DFT results

Crystal, Symmetry, experiment, Method, Result
cubic Tl4As3Bi, P-43m, -, GGA-PBEsol, energy of formation 0.20 eV per atom
B2 FeCo, -, "FeCo (phase not stated): band gap 0 eV (metallic, no gap)", r²SCAN, calculated band gap 0.00 eV
YZrAl4, F-43m, -, r²SCAN, mean Bader charge (Y) 1.39 e; mean Bader charge (Zr) 0.95 e; mean Bader charge (Al) -0.58 e
cubic Na3AuO, Pm-3m, -, GGA-PBEsol, calculated smallest direct gap 0.987 eV